Calculated properties

Crystal & Symmetry & System & Functional & Result & experimental value \\
\hline
TbOsGa3 & Pm-3m & - & r²SCAN & density 10.63 g/cm³; energy above competing phases 8 meV/atom; states at Fermi level 0.38 per eV per atom & - \\
VIrAl & P6_3/mmc & - & GGA-PBE & density 10.63 g/cm³; energy above competing phases 149 meV/atom; cohesive energy 5.93 eV/atom; states at Fermi level 0.66 per eV per atom & - \\
PbZn(BO3)I & P3 & - & r²SCAN & density 5.08 g/cm³; energy above competing phases 26 meV/atom; cohesive energy 4.65 eV/atom & - \\
Rb2In3 & I4/mmm & - & r2SCAN+rVV10 & density 4.62 g/cm³; energy above competing phases -18 meV/atom; cohesive energy 2.18 eV/atom & - \\
NbS2Br2 & C2/m & - & r2SCAN+rVV10 & density 4.33 g/cm³; energy above competing phases -52 meV/atom; cohesive energy 4.19 eV/atom & - \\
Nb2CSb2 & R-3m & - & vdW-DF-cx & density 7.59 g/cm³; energy above competing phases 61 meV/atom; states at Fermi level 0.46 per eV per atom & - \\
InBr2 & Pnna & - & r2SCAN+rVV10 & density 4.40 g/cm³; energy above competing phases 29 meV/atom; cohesive energy 2.76 eV/atom & density = 4.22 g/cm³ \\
HfPdAl & P6_3/mmc & - & r²SCAN & density 10.16 g/cm³; energy above competing phases 80 meV/atom; cohesive energy 5.37 eV/atom; states at Fermi level 0.59 per eV per atom & - \\
PtPb2 & I4/mcm & - & GGA-PBE & density 13.73 g/cm³; cohesive energy 3.95 eV/atom; states at Fermi level 0.54 per eV per atom & - \\
Sr2BeGa2Si & P-6m2 & - & r²SCAN & density 4.10 g/cm³; energy above competing phases 56 meV/atom; cohesive energy 3.40 eV/atom; states at Fermi level 0.33 per eV per atom & - \\
HfBBi & P6_3/mmc & NSP calculation & r2SCAN+rVV10 & density 11.86 g/cm³; cohesive energy 5.79 eV/atom; states at Fermi level 0.303 per eV per atom & - \\
Ag3Co2F7 & P1 & - & r2SCAN+U & density 6.12 g/cm³; energy above competing phases 15 meV/atom & - \\
CsSrBi & Pnma & - & r²SCAN & density 5.11 g/cm³; energy above competing phases 19 meV/atom; cohesive energy 2.48 eV/atom & - \\
Re2BeSi3 & C222 & - & r²SCAN & density 10.50 g/cm³; cohesive energy 5.85 eV/atom & - \\
rutile RhO2 & - & - & r²SCAN & density 7.18 g/cm³; cohesive energy 4.66 eV/atom; states at Fermi level 0.44 per eV per atom & density = 7.2 g/cm³ (tetragonal, 298 K) \\
Cs2W3P3 & P-6m2 & - & GGA-PBE & density 6.95 g/cm³; energy above competing phases 61 meV/atom; cohesive energy 4.93 eV/atom; states at Fermi level 0.64 per eV per atom & - \\
GaSiS & R-3m & - & r²SCAN & density 3.26 g/cm³; energy above competing phases 25 meV/atom; cohesive energy 3.98 eV/atom & - \\
YCo3B2 & P6/mmm & - & GGA-PBE & density 7.31 g/cm³; energy above competing phases -13 meV/atom; cohesive energy 5.78 eV/atom; states at Fermi level 0.52 per eV per atom & - \\
KBi2 & Fd-3m & - & r²SCAN & density 7.03 g/cm³; energy above competing phases -31 meV/atom; cohesive energy 2.16 eV/atom; states at Fermi level 0.39 per eV per atom & - \\
BeGa2As2I2 & P-42_1m & - & r2SCAN+rVV10 & density 4.97 g/cm³; energy above competing phases 50 meV/atom; cohesive energy 3.19 eV/atom & - \\
ThCl4 & I41/amd & - & r²SCAN & density 4.48 g/cm³; energy above competing phases 10 meV/atom; cohesive energy 4.74 eV/atom & density = 4.59 g/cm³ (tetragonal), cohesive energy = 4.75 eV per atom (heats of formation) \\
NaLuTaReO8 & I-4 & - & r²SCAN & density 7.76 g/cm³; cohesive energy 6.28 eV/atom & - \\
HfVCrGa4 & P4/nmm & - & r²SCAN & density 8.63 g/cm³; energy above competing phases 31 meV/atom; cohesive energy 4.03 eV/atom; states at Fermi level 0.21 per eV per atom & - \\
Rh3Pb2S2 & R-3m & - & r²SCAN & density 9.76 g/cm³; states at Fermi level 0.49 per eV per atom & density = 10.08 g/cm³ (rhombohedral, calculated from X-ray cell) \\